Calculated properties

Within r²SCAN, Ba1 Pd2 Si2 (Cmcm, orthorhombic) is found to have a plasma frequency along the a axis of 3.0 eV, a ħω_p,b of 3.8 eV and a plasma energy along the c axis of 3.4 eV.
Within r²SCAN, CuGe (P63/mmc) is found to have a plasma frequency along the a axis of 9.0 eV and a plasma energy along the c axis of 8.0 eV.
Heusler Ru2MnGa (Fm-3m, cubic) was studied in GGA-PBEsol, where its ħω_p for each spin channel equals 1.8 eV, its density of states at the Fermi level per spin equals 0.18 per eV per atom, its EPC constant λ (each spin) equals 0.19 and its transport electron-phonon coupling constant for each spin channel equals 0.19.
Within r²SCAN, BaNiSn3 (I4mm) is found to have a ħω_p of 4.2 eV, an rms Fermi velocity of 0.66 ×10⁶ m/s, a ħω_ln of 12 meV, a ħω̄_2 of 14 meV, an electron-phonon coupling constant λ times mean square phonon energy of 61 meV² and a phonon energy at which the cumulative electron-phonon coupling λ(ω) reaches half its total of 12 meV.
Within r²SCAN, Rh3 Zr5 (P6_3/mcm, hexagonal) is found to have a ħω_p of 2.8 eV, an rms Fermi velocity of 0.27 ×10⁶ m/s, a ħω_ln of 7.8 meV, a ħω̄_2 of 11 meV, an electron-phonon coupling constant λ times mean square phonon energy of 150 meV² and a phonon energy at which the cumulative electron-phonon coupling λ(ω) reaches half its total of 7.2 meV.
Within r²SCAN, Ba2 O4 Ta1 (I4/mmm, tetragonal) is found to have a ħω_p of 3.4 eV, an rms Fermi velocity of 0.50 ×10⁶ m/s, a sum of the spin-up and spin-down DOS at the Fermi energy of 0.28 per eV per atom, an EPC constant λ of 0.37, a transport electron-phonon coupling constant of 0.40 and an energy below which phonons contribute 50% of the transport coupling constant λtr of 29 meV.
HoCd3 (Cmcm) was studied in r²SCAN, where its ħω_p equals 4.8 eV, its rms Fermi velocity equals 0.69 ×10⁶ m/s, its sum of the spin-up and spin-down DOS at the Fermi energy equals 0.42 per eV per atom, its EPC constant λ equals 0.35, its transport electron-phonon coupling constant equals 0.36 and its energy below which phonons contribute 50% of the transport coupling constant λtr equals 9.2 meV.
half-Heusler MgCuBi was studied in PBEsol + spin-orbit coupling, where its ħω_p equals 3.4 eV, its rms Fermi velocity equals 0.73 ×10⁶ m/s, its ħω_ln equals 10 meV, its ħω̄_2 equals 14 meV, its electron-phonon coupling constant λ times mean square phonon energy equals 34 meV² and its phonon energy at which the cumulative electron-phonon coupling λ(ω) reaches half its total equals 9.2 meV.
Within r²SCAN, PdSb2 (palladium diantimonide) (Pa-3, cubic) is found to have a ħω_p of 2.9 eV, an rms Fermi velocity of 0.51 ×10⁶ m/s, a ħω_ln of 11 meV, a ħω̄_2 of 14 meV, an electron-phonon coupling constant λ times mean square phonon energy of 61 meV² and a phonon energy at which the cumulative electron-phonon coupling λ(ω) reaches half its total of 13 meV.
Within r²SCAN, La1 Mg2 Sb2 (P-3m1, trigonal) is found to have a ħω_p of 3.2 eV, an rms Fermi velocity of 0.54 ×10⁶ m/s, a sum of the spin-up and spin-down DOS at the Fermi energy of 0.40 per eV per atom, an EPC constant λ of 0.44, a transport electron-phonon coupling constant of 0.55 and an energy below which phonons contribute 50% of the transport coupling constant λtr of 7.4 meV.
Au1 C2 Ga1 V4 (P-6m2, hexagonal) was studied in r²SCAN, where its ħω_p equals 3.3 eV, its rms Fermi velocity equals 0.34 ×10⁶ m/s, its sum of the spin-up and spin-down DOS at the Fermi energy equals 0.45 per eV per atom, its EPC constant λ equals 0.26, its transport electron-phonon coupling constant equals 0.27 and its energy below which phonons contribute 50% of the transport coupling constant λtr equals 31 meV.
Within r²SCAN, Ag2 Al5 Sr1 (Immm, orthorhombic) is found to have a plasma frequency along the a axis of 6.4 eV, a ħω_p,b of 4.6 eV and a plasma energy along the c axis of 4.9 eV.
Within r²SCAN, 3R-calcium digermanide (R-3m, rhombohedral) is found to have a ħω_p of 1.9 eV, an rms Fermi velocity of 0.44 ×10⁶ m/s, a ħω_ln of 15 meV, a ħω̄_2 of 18 meV, an electron-phonon coupling constant λ times mean square phonon energy of 43 meV² and a phonon energy at which the cumulative electron-phonon coupling λ(ω) reaches half its total of 14 meV.
Within r²SCAN, Sc3 Se4 (C2/m, monoclinic) is found to have a ħω_p of 3.1 eV, an rms Fermi velocity of 0.49 ×10⁶ m/s, a sum of the spin-up and spin-down DOS at the Fermi energy of 0.35 per eV per atom, an EPC constant λ of 0.27, a transport electron-phonon coupling constant of 0.32 and an energy below which phonons contribute 50% of the transport coupling constant λtr of 21 meV.
Within r²SCAN, Ge1 Si3 Ti2 (C222_1, orthorhombic) is found to have a ħω_p of 5.2 eV, an rms Fermi velocity of 0.63 ×10⁶ m/s, a ħω_ln of 27 meV, a ħω̄_2 of 31 meV, an electron-phonon coupling constant λ times mean square phonon energy of 320 meV² and a phonon energy at which the cumulative electron-phonon coupling λ(ω) reaches half its total of 29 meV.
Au1 La1 Mg2 Sn1 (I4mm, tetragonal) was studied in r²SCAN, where its ħω_p equals 3.5 eV, its rms Fermi velocity equals 0.53 ×10⁶ m/s, its sum of the spin-up and spin-down DOS at the Fermi energy equals 0.41 per eV per atom, its EPC constant λ equals 0.35, its transport electron-phonon coupling constant equals 0.32 and its energy below which phonons contribute 50% of the transport coupling constant λtr equals 8.7 meV.
Cd1 Er1 Ni4 (F-43m, cubic) was studied in r²SCAN, where its ħω_p equals 3.7 eV, its rms Fermi velocity equals 0.35 ×10⁶ m/s, its sum of the spin-up and spin-down DOS at the Fermi energy equals 0.62 per eV per atom, its EPC constant λ equals 0.14, its transport electron-phonon coupling constant equals 0.15 and its energy below which phonons contribute 50% of the transport coupling constant λtr equals 18 meV.
Within r²SCAN, Ca1 Ge1 Zn1 (P-6m2, hexagonal) is found to have a ħω_p of 2.2 eV, an rms Fermi velocity of 0.36 ×10⁶ m/s, a ħω_ln of 12 meV, a ħω̄_2 of 15 meV, an electron-phonon coupling constant λ times mean square phonon energy of 110 meV² and a phonon energy at which the cumulative electron-phonon coupling λ(ω) reaches half its total of 11 meV.
Pd5TlP (P4/mmm) was studied in PBEsol + spin-orbit coupling, where its ħω_p equals 3.2 eV, its rms Fermi velocity equals 0.66 ×10⁶ m/s, its sum of the spin-up and spin-down DOS at the Fermi energy equals 0.14 per eV per atom, its EPC constant λ equals 0.12, its transport electron-phonon coupling constant equals 0.12 and its energy below which phonons contribute 50% of the transport coupling constant λtr equals 13 meV.
As1 Pt1 Sr1 (P6_3/mmc, hexagonal) was studied in PBEsol + spin-orbit coupling, where its ħω_p equals 4.6 eV, its rms Fermi velocity equals 0.55 ×10⁶ m/s, its sum of the spin-up and spin-down DOS at the Fermi energy equals 0.63 per eV per atom, its EPC constant λ equals 0.73, its transport electron-phonon coupling constant equals 0.86 and its energy below which phonons contribute 50% of the transport coupling constant λtr equals 8.7 meV.
Au1 Hf1 (P4/nmm, tetragonal) was studied in PBEsol + spin-orbit coupling, where its plasma frequency along the a axis equals 4.6 eV and its plasma energy along the c axis equals 3.6 eV.
Within PBEsol + spin-orbit coupling, YTe3 (Cmcm) is found to have a ħω_p of 5.7 eV, an rms Fermi velocity of 1.20 ×10⁶ m/s, a sum of the spin-up and spin-down DOS at the Fermi energy of 0.25 per eV per atom, an EPC constant λ of 0.35, a transport electron-phonon coupling constant of 0.50 and an energy below which phonons contribute 50% of the transport coupling constant λtr of 13 meV.
Ca2 Pd1 Pt2 (Immm, orthorhombic) was studied in PBEsol + spin-orbit coupling, where its plasma frequency along the a axis equals 3.7 eV, its ħω_p,b equals 3.5 eV and its plasma energy along the c axis equals 2.6 eV.
NaCl-type lanthanum monotelluride was studied in PBEsol + spin-orbit coupling, where its ħω_p equals 5.0 eV, its rms Fermi velocity equals 0.65 ×10⁶ m/s, its sum of the spin-up and spin-down DOS at the Fermi energy equals 0.73 per eV per atom, its EPC constant λ equals 0.40, its transport electron-phonon coupling constant equals 0.51 and its energy below which phonons contribute 50% of the transport coupling constant λtr equals 9.3 meV.